Crystal & Case & Functional & Formation energy with Fermi level in mid gap [eV] \\
\hline
cubic potassium antimonide & selenium dopant on an antimony site, defect formation energy minimized over growth conditions & r2SCAN+rVV10 with HSE06 band edges & 0.21 \\